1. KAg2MnCl8 (P-1, triclinic): HSE06 calculated band gap 1.23 eV
2. 2H-BaNiO3 (P63/mmc), +3% biaxial strain in the (0001) plane, other dimensions held: PBEsol lowest q = 0 optical phonon frequency ν_opt (minus sign if imaginary) -42.48 cm-1
3. DyRu4B4 (I41/acd, tetragonal): r2SCAN (remark: metallic, and in good metals electrons carry most of the heat) electronic thermal conductivity at room temperature from the Wiedemann–Franz law (PBEsol) 5.0 W m-1 K-1, B/G 2.24, speed of longitudinal sound waves 6.51 km/s, transverse speed of sound 3.44 km/s, mean acoustic wave velocity 3.85 km/s, Debye temperature 507 K, κph,min 1.5 W m-1 K-1
4. Zr2GaSi2 (C2/c, monoclinic): PET-OMat-S (machine-learned potential) (remark: without LO-TO splitting) top zone-centre optical mode 386 cm-1